Calculated properties

Formula & Method & Remark & Result \\
\hline
Si(110) on top of HfSiO$_{4}$(110), lattice match 2 & r2SCAN+rVV10 & - & work of separation 0.949 J/m²; shortest distance across 1.77 Å; interface dipole 1.29 eV \\
tetragonal HfO$_{2}$(001) on top of BaO(100) & r2SCAN+rVV10 & - & work of separation 0.377 J/m²; shortest distance across 2.89 Å; interface dipole 0.553 eV \\
CuS$_{2}$(110) on top of Sr$_{2}$SnS$_{4}$(010) & r2SCAN+rVV10 & this method failed a lab check: work of separation & work of separation 0.75 J/m² \\
2L-SiP$_{2}$S$_{6}$ & r2SCAN+rVV10 & this method failed a lab check: work of separation & work of separation 0.266 J/m² \\
Fm-3m Pt(111) on Fd-3m HfW2(111) & r2SCAN+rVV10 & - & work of separation 5.98 J/m²; shortest distance across 2.70 Å; contact potential 0.683 eV \\
Cmcm ZrSi2(010) on Pnma SrRuO3(010) & r2SCAN+rVV10 & - & work of separation 4.45 J/m²; shortest distance across 1.98 Å; contact potential -0.60 eV \\
Pm-3m TiIr3(100) on I-42m Cu2ZnGeSe4(001) & r2SCAN+rVV10 & this method failed a lab check: work of separation & work of separation 2.95 J/m² \\
P21/m Ta2Se3(10-1) on Pm-3m LaPb3(110) & r2SCAN+rVV10 & - & work of separation 1.02 J/m²; shortest distance across 3.02 Å; contact potential 1.27 eV \\